DFT results

Crystal & Symmetry & Method & Result \\
\hline
Y3UOs4 & Im-3m, no. 229 & PBE & volume of the conventional unit cell 314.7 Å³; number of atoms in the cell 16 \\
Re13Fe3 & Amm2, no. 38 & MACE-MPA-0 (machine-learned potential) & volume of the conventional unit cell 458.7 Å³; number of atoms in the cell 32 \\
DyRhSi & Pnma, no. 62 & r²SCAN & volume of the conventional unit cell (12 atoms) 214.0 Å³ \\
TaCr8 & I4/mmm, no. 139 & PET-OMat-S (machine-learned potential) & volume of the conventional unit cell 222.1 Å³; number of atoms in the cell 18 \\
YCr2Fe10 & Immm, no. 71 & r²SCAN & volume of the conventional unit cell 346.1 Å³; number of formula units Z 2; volume per atom 13.31 Å³ \\
NaAgZnGeO4 & I-4, no. 82 & r²SCAN & volume of the conventional unit cell (Z = 2) 213.4 Å³ \\
K3Ta2PO9 & P-3m1 & MACE-MPA-0 (machine-learned potential) & volume of the conventional unit cell 172.9 Å³; number of atoms in the cell 15 \\
PbMgYTaO6 & F-43m & PBEsol & volume of the conventional unit cell 490.2 Å³; number of atoms in the cell 40 \\
Mg2Si2PAs3 & P1 & r²SCAN & volume of the conventional unit cell 181.5 Å³; number of formula units Z 1 \\
TaNiCuAl & F-43m, no. 216 & r²SCAN & volume of the conventional unit cell (Z = 4) 214.9 Å³ \\
TiNb3CN3 & P3m1, no. 156 & PBEsol & volume of the conventional unit cell 84.03 Å³; number of atoms in the cell 8; volume per atom 10.50 Å³ \\
TiVSi4 & Amm2, no. 38 & PET-OMAD-S (machine-learned potential) & volume of the conventional unit cell (Z = 2) 160.0 Å³ \\
TeSeO & P2_1/c, no. 14 & r²SCAN+rVV10 & volume of the conventional unit cell 261.5 Å³; number of formula units Z 4; volume per atom 21.79 Å³ \\
MgCdZnAs2 & P3m1, no. 156 & r²SCAN+rVV10 & volume of the conventional unit cell (Z = 1) 107.8 Å³ \\
cristobalite-type BPO4 & I-4, no. 82 & r²SCAN & volume of the conventional unit cell (Z = 2) 126.3 Å³ \\
Ag2CdGeS3Te & P1, no. 1 & PBEsol & volume of the conventional unit cell (Z = 2) 385.6 Å³; volume per atom 24.10 Å³ \\
KPt2In3 & C2/m & r²SCAN & volume of the conventional unit cell 847.4 Å³; number of formula units Z 6 \\
Ag3VO4 & C2/c & vdW-DF2 & volume of the conventional unit cell 524.2 Å³; number of atoms in the cell 32 \\
cubic CsHgCl3 & Pm-3m, no. 221 & SCAN & volume of the conventional unit cell (Z = 1) 149.8 Å³; volume per atom 29.96 Å³ \\
RhCu4Ag4 & I4/mmm, no. 139 & r²SCAN & volume of the conventional unit cell 258.1 Å³; number of atoms in the cell 18 \\
HgGa4As4S & Cm, no. 8 & r²SCAN+rVV10 & volume of the conventional unit cell 460.6 Å³; number of formula units Z 2; volume per atom 23.03 Å³ \\
Ti2Fe3S4 & Cm, no. 8 & PET-OMat-S (machine-learned potential) & volume of the conventional unit cell (18 atoms) 273.6 Å³ \\
YSc2N3 & P-3m1, no. 164 & PBEsol & volume of the conventional unit cell 73.23 Å³; number of formula units Z 1 \\
MgTiCu4 & F-43m, no. 216 & SevenNet-l3i5 (machine-learned potential) & volume of the conventional unit cell (Z = 4) 332.6 Å³; volume per atom 13.86 Å³ \\
LuPdSn & P-62m, no. 189 & SevenNet-l3i5 (machine-learned potential) & volume of the conventional unit cell 189.6 Å³; number of formula units Z 3 \\
zincblende SiGe & F-43m, no. 216 & GFN1-xTB (tight binding) & volume of the conventional unit cell 185.1 Å³; number of formula units Z 4 \\
HfTiS2 & P-6m2, no. 187 & r²SCAN & volume of the conventional unit cell 64.16 Å³; number of atoms in the cell 4 \\
Mn2FeAl3 & P4/mmm, no. 123 & SevenNet-0 (machine-learned potential) & volume of the conventional unit cell (Z = 1) 73.77 Å³ \\
TiW2B4 & Immm, no. 71 & r²SCAN & volume of the conventional unit cell (Z = 2) 133.4 Å³; volume per atom 9.530 Å³ \\
YRu & P6_3/mmc, no. 194 & PBEsol & volume of the conventional unit cell (Z = 2) 89.24 Å³ \\
CdGa4Sb4Se & R3m, no. 160 & r²SCAN & volume of the conventional unit cell (hexagonal axes, 30 atoms) 866.3 Å³; volume per atom 28.88 Å³ \\
Ru2CuAl6 & C2/c, no. 15 & r²SCAN+D3(BJ) & volume of the conventional unit cell 582.5 Å³; number of atoms in the cell 36 \\